Computed values

[r2SCAN with HSE06 band edges] Ba3Sc4O9 (R-3m), interstitial Sc (remark: further charges may be stable): emission width at 300 K (hole capture at charge +2) = 0.57 eV
[r2SCAN with HSE06 band edges] Cu2Al2TeSe3 (No. 5), point defect V_Te: emission width at 300 K (hole capture at charge +1) = 0.13 eV
[r2SCAN+rVV10 with HSE06 band edges] 3R-MoSeS (No. 160), point defect V_Se: emission width at 300 K (hole capture at charge -1) = 0.16 eV
[HSE06] monoclinic ZrO2 (P21/c), N on O's site, site 4e at 0.43 0.17 0.66 (remark: further charges may be stable): emission width at 300 K (electron capture at charge 0) = 0.70 eV
[r2SCAN+rVV10 with HSE06 band edges] ordered Mg0.5Zn0.5Se (No. 122), point defect Se_i: emission width at 300 K (electron capture at charge +1) = 0.33 eV
[r2SCAN with HSE06 band edges] Ca3AlP3 (No. 62), point defect Li_Ca, site 4c at 0.27 0.25 0.29: emission width at 300 K (electron capture at charge 0) = 0.31 eV
[r2SCAN+rVV10 with HSE06 band edges] CsTmZnTe3 (No. 63), point defect Tm_Cs (remark: further charges may be stable): emission width at 300 K (hole capture at charge +1) = 0.27 eV
[r2SCAN with HSE06 band edges] Ca2AgBiS4 (No. 42), vanadium replacing Ca: emission width at 300 K (electron capture at charge +1) = 0.34 eV
[r2SCAN with HSE06 band edges] Mg2Mo3O8 (No. 186), point defect Cl_O, site 2a at 0 0 0.05: emission width at 300 K (hole capture at charge 0) = 0.49 eV
[r2SCAN with HSE06 band edges] KBi4F13 (No. 82), point defect O_F, site 2c at 0 0.5 0.25 (remark: further charges may be stable): emission width at 300 K (electron capture at charge 0) = 0.71 eV
[r2SCAN with HSE06 band edges] anatase TiO2 (No. 141), point defect Fe_Ti (remark: further charges may be stable): emission width at 300 K (electron capture at charge 0) = 0.70 eV
[r2SCAN with HSE06 band edges] Ti2Ir2BiAs (Pm), Ir vacancy, site 1a at 0.74 0 0.01: emission width at 300 K (hole capture at charge 0) = 0.20 eV
[r2SCAN+rVV10 with HSE06 band edges] 2H-MoSe2 (No. 194), point defect Re_Mo (remark: The perfect crystal gains by a distortion that a defect or a carrier set off in another calculation, so it is probably unstable at 0 K, and these numbers are for the undistorted form): emission width at 300 K (hole capture at charge 0) = 0.23 eV
[r2SCAN+rVV10 with HSE06 band edges] K3NbSe4 (Pnma), N on Se's site, site 4c at 0.19 0.25 0.76 (remark: further charges may be stable): emission width at 300 K (electron capture at charge 0) = 0.34 eV
[r2SCAN with HSE06 band edges] SrZn2(AsO4)2 (No. 14), point defect Si_As, site 4e at 0.06 0.08 0.75 (remark: further charges may be stable): emission width at 300 K (electron capture at charge 0) = 0.73 eV
[r2SCAN with HSE06 band edges] zinc-blende BeS (F-43m), interstitial H: emission width at 300 K (hole capture at charge -1) = 0.64 eV
[r2SCAN with HSE06 band edges] antipolar orthorhombic HfO2, point defect Al_Hf: emission width at 300 K (electron capture at charge 0) = 0.62 eV
[r2SCAN with HSE06 band edges] antiperovskite Na3OCl, point defect S_Cl (remark: further charges may be stable): emission width at 300 K (electron capture at charge 0) = 0.58 eV
[r2SCAN with HSE06 band edges] Mg2InPN4 (No. 31), point defect Fe_Mg: emission width at 300 K (hole capture at charge 0) = 0.49 eV
[r2SCAN with HSE06 band edges] Li4UO5 (No. 87), point defect O_i: emission width at 300 K (hole capture at charge -2) = 0.73 eV
[r2SCAN with HSE06 band edges] SrLaMgTaO6 (No. 7), point defect Zr_La: emission width at 300 K (hole capture at charge 0) = 0.67 eV
[r2SCAN with HSE06 band edges] double perovskite Ba2InSbO6, point defect N_O: emission width at 300 K (hole capture at charge -1) = 0.56 eV
[r2SCAN+rVV10 with HSE06 band edges] MgZnTe2 (I-42d), Te on Zn's site: emission width at 300 K (hole capture at charge -1) = 0.49 eV
[r2SCAN+rVV10 with HSE06 band edges] YGaS3 (No. 40), point defect S_Ga (remark: further charges may be stable): emission width at 300 K (electron capture at charge 0) = 0.45 eV
[r2SCAN with HSE06 band edges] SrCuSeF (No. 129), point defect H_i: emission width at 300 K (hole capture at charge -1) = 0.46 eV
[r2SCAN with HSE06 band edges] Y3GaS6 (No. 36), point defect V_S, site 8b at 0.16 0.03 0.29 (remark: further charges may be stable): emission width at 300 K (hole capture at charge +1) = 0.45 eV
[r2SCAN+rVV10 with HSE06 band edges] ordered Cd0.5Zn0.5Se (No. 8), point defect Se_Zn, site 2a at 0.75 0 0.24 (remark: further charges may be stable): emission width at 300 K (electron capture at charge +1) = 0.37 eV
[r2SCAN+rVV10 with HSE06 band edges] h-BN (P63/mmc), N on B's site (remark: further charges may be stable; The perfect crystal gains by a distortion that a defect or a carrier set off in another calculation, so it is probably unstable at 0 K, and these numbers are for the undistorted form): emission width at 300 K (electron capture at charge +1) = 0.69 eV
[r2SCAN with HSE06 band edges] Be2PN3 (No. 36), point defect C_N, site 4a at 0 0.35 0.86: emission width at 300 K (electron capture at charge 0) = 0.72 eV
[r2SCAN with HSE06 band edges] chalcopyrite MgGeAs2, point defect Ge_i (remark: further charges may be stable): emission width at 300 K (electron capture at charge +2) = 0.31 eV
[r2SCAN with HSE06 band edges] ErMoO4F (No. 14), point defect V_Er: emission width at 300 K (electron capture at charge -2) = 0.79 eV
[r2SCAN with HSE06 band edges] Na2Ba2UO2S4 (No. 2), point defect V_S, site 2i at 0.32 0.66 0.82 (remark: further charges may be stable): emission width at 300 K (electron capture at charge +2) = 0.42 eV